crystal, space group, theory, remark, result
C2H5N3O3, "Cc, monoclinic", HSE06+D3, -, conventional cell volume 432.2 Å³; number of atoms in the cell 52
PdNiGe2, "Pmn21, orthorhombic", DFT-PBEsol, -, conventional cell volume (Z = 2) 116.4 Å³; volume per atom 14.55 Å³
KGa2F7, "Cmmm, orthorhombic", DFT (r2SCAN), -, unit cell volume 242.7 Å³; number of formula units Z 2; volume per atom 12.13 Å³
CaPd2In, "Fm-3m, cubic", DFT (r2SCAN), -, unit-cell volume (16 atoms) 304.3 Å³
PbTiCSn, "P3m1, trigonal", PET-OMat-S (machine-learned potential), -, volume of the unit cell 85.81 Å³; number of formula units Z 1
RuRh4, "R-3m, rhombohedral", r2SCAN+SOC, -, unit-cell volume (hexagonal axes) 205.2 Å³; number of atoms in the cell 15; volume per atom 13.68 Å³
InAl2Sb3, "P3m1, trigonal", DFT (r2SCAN), -, cell volume V 376.1 Å³; number of atoms in the cell 12
Hg2BeSTe2, "I-4m2, tetragonal", DFT (LDA), -, unit cell volume (Z = 2) 314.2 Å³
LaPt5As, "P4/mmm, tetragonal", OFR2, -, conventional cell volume 123.7 Å³; number of atoms in the cell 7
PtSSe, "Cm, monoclinic", r2SCAN+D3(BJ), -, unit-cell volume 476.1 Å³; number of formula units Z 8
Be9Al22Si9As40, "P2, monoclinic", hybrid DFT (HSE06), -, unit cell volume (Z = 1) 1689 Å³
ordered GdCuAl0.5Ga2.5, "Amm2, orthorhombic", DFT (r2SCAN), -, unit-cell volume 357.4 Å³; number of atoms in the cell 20
LaTiNi2Ge2, "P-3m1, trigonal", PET-OMat-S (machine-learned potential), -, volume of the unit cell 105.2 Å³; number of atoms in the cell 6
AsF3 (arsenic(III) fluoride), "Ama2, orthorhombic", BEEF-vdW, -, cell volume V (Z = 4) 297.9 Å³
ordered Mo0.75W0.25S2, "P-6m2, hexagonal", GFN1-xTB (tight binding), doubtful: it relaxed to a cell whose proportions differ from the given one's by over 8%, cell volume V (12 atoms) 210.7 Å³; volume per atom 17.56 Å³
Cu5Ge, "R32, rhombohedral", DFT (r2SCAN), -, "unit-cell volume (hexagonal axes, Z = 3) 216.1 Å³"
Cu2MgSiSe4, "Pmn21, orthorhombic", DFT (r2SCAN), -, cell volume (Z = 2) 351.5 Å³
gamma-CuTi-type TiAg, -, DFT (r2SCAN), -, cell volume V (4 atoms) 67.52 Å³
BiInTeSe, "R3m, rhombohedral", DFT-PBEsol, -, volume of the unit cell (hexagonal axes) 356.4 Å³; number of formula units Z 3
Cd3Al7B12, P-6m2, DFT (r2SCAN), -, volume of the conventional unit cell (22 atoms) 235.8 Å³
C8H2CdCl2O4, "P21/c, monoclinic", r2SCAN+rVV10, -, cell volume (Z = 4) 858.2 Å³
Zr3Sb, "I-4, tetragonal", DFT (r2SCAN), -, volume of the conventional unit cell 743.0 Å³; number of atoms in the cell 32
Ag2GaBSe3S, "P1, triclinic", r2SCAN+D3(BJ), -, unit cell volume (8 atoms) 164.8 Å³; volume per atom 20.61 Å³
GeTe (germanium monotelluride), "P63/mmc, hexagonal", PET-MAD-S 1.6 (machine-learned potential), -, unit-cell volume 108.0 Å³; number of atoms in the cell 4